First-principles data

formula, symmetry, method, mean electron effective mass [electron masses]
potassium chromium hydride (K2CrH5), "P4/mmm, #123", r²SCAN, 0.96
rubidium mercury gallium fluoride (RbHgGaF6), "P312, #149", r²SCAN, 0.81
MgAu2HF11, P21/c, r²SCAN+rVV10, 10.00
scandium chromite (ScCrO3), "Pnma, #62", r²SCAN+U, 1.80